Compound  Symmetry  Theory  Remark  Result
CuIrSi2  Pmn21, no. 31  DFT-r2SCAN  -  cell volume (Z = 2) 110.8 Å³; volume per atom 13.85 Å³
ZrSSe  C2, no. 5  DFT-r2SCAN  -  cell volume (24 atoms) 605.2 Å³
AlTaTiC  P-6m2, no. 187  DFT-PBEsol  -  cell volume (Z = 2) 110.5 Å³
Ta3Zr2Ge4  P21/c, no. 14  PET-OMAD-S (machine-learned potential)  -  cell volume 307.0 Å³; number of formula units Z 2
BeCd3S4  R-3m, no. 166  SevenNet-l3i5 (machine-learned potential)  -  cell volume (hexagonal axes, 24 atoms) 447.1 Å³
Au2GeMoO6  P21/m, no. 11  DFT-r2SCAN  -  cell volume (20 atoms) 312.6 Å³
Mo7Co  R-3m  DFT-r2SCAN  not the ground state  cell volume (hexagonal axes, Z = 3) 364.1 Å³
monoclinic HfO2  P21/c  DFT-PBE  -  cell volume (12 atoms) 140.0 Å³
chalcopyrite copper gallium telluride  I-42d, no. 122  DFT-PBEsol  -  cell volume (Z = 4) 428.9 Å³; volume per atom 26.81 Å³
Na2PtBr6 (sodium hexabromoplatinate(IV))  Fm-3m, no. 225  r²SCAN+rVV10  -  cell volume 1028 Å³; number of atoms in the cell 36
Zr3CuN  Pmmm, no. 47  DFT-PBEsol  -  cell volume 83.61 Å³; number of formula units Z 1; volume per atom 16.72 Å³
Y2C12Te3  P-3  r²SCAN+rVV10  -  cell volume (Z = 1) 280.8 Å³
SnCd3Te4  I-42m, no. 121  PET-OMat-S (machine-learned potential)  -  cell volume 624.1 Å³; number of atoms in the cell 16
BiBaF5  P4/nmm, no. 129  DFT-r2SCAN  -  cell volume (14 atoms) 213.5 Å³; volume per atom 15.25 Å³
MgCdAg2Sc2Te6  P1  MS0  -  cell volume (12 atoms) 408.1 Å³
Pb2HfSrO6  P4mm, no. 99  DFT-PBEsol  -  cell volume (Z = 1) 147.2 Å³
PbZnTeO6  P42nm  r²SCAN+rVV10  -  cell volume (18 atoms) 215.3 Å³
AlZn  P-6m2  r²SCAN+D3(BJ)  -  cell volume 30.23 Å³; number of atoms in the cell 2; volume per atom 15.12 Å³
In3Pd2  P-3m1, no. 164  optB88-vdW  -  cell volume (5 atoms) 103.2 Å³; volume per atom 20.64 Å³
TaBiSr2O6  I4/m, no. 87  DFT-PBE  -  cell volume 304.0 Å³; number of atoms in the cell 20; volume per atom 15.20 Å³
Pt2Nb  Immm, no. 71  BLYP  -  cell volume (6 atoms) 101.7 Å³
PtTi5  Cmmm, no. 65  DFT-r2SCAN  -  cell volume (12 atoms) 197.1 Å³
Mg6TeSeO12  R-3, no. 148  r²SCAN+rVV10  -  cell volume (hexagonal axes) 633.8 Å³; number of formula units Z 3; volume per atom 10.56 Å³
GaCu4Y5  P4/mmm, no. 123  PET-MAD-S 1.6 (machine-learned potential)  -  cell volume 211.5 Å³; number of formula units Z 1
Rh6TaV  P4/mmm, no. 123  DFT-r2SCAN  -  cell volume 111.6 Å³; number of atoms in the cell 8; volume per atom 13.95 Å³
InAuO2  R-3m, no. 166  DFT-r2SCAN  -  cell volume (hexagonal axes, 12 atoms) 177.0 Å³
Zn4PdU  F-43m, no. 216  SevenNet-l3i5 (machine-learned potential)  -  cell volume 410.5 Å³; number of formula units Z 4
TiNi5Pt5ZnAl8  I-4m2  DFT-PBEsol  -  cell volume (40 atoms) 528.0 Å³
BiP2  P21/m, no. 11  DFT (LDA)  -  cell volume (Z = 2) 131.2 Å³
Au2NiLa  Cmcm, no. 63  DFT-r2SCAN  -  cell volume 315.4 Å³; number of formula units Z 4; volume per atom 19.71 Å³
Heusler SnPd2Zr  -  BEEF-vdW  -  cell volume (16 atoms) 296.4 Å³
VW2  P-3m1  DFT-r2SCAN  -  cell volume (Z = 1) 45.02 Å³; volume per atom 15.01 Å³